Calculations on the barium gallium oxide Ba₃Ga₂O₆ (I4/mmm) with r²SCAN (remark: without LO-TO splitting) yield a highest phonon wavenumber at q = 0 (without LO–TO splitting) of 599 cm^-1.